DFT results

Ag1 C2 Cs1 (P4₂/mmc, No. 131)
functional: MACE-MPA-0 (machine-learned potential)
cell volume (8 atoms): 240.2 Å³
volume per atom: 30.02 Å³

Gd2YMn4Sn4 (Immm)
functional: PET-OMat-S (machine-learned potential)
remark: not the ground state
volume of the unit cell: 489.8 Å³
number of formula units Z: 2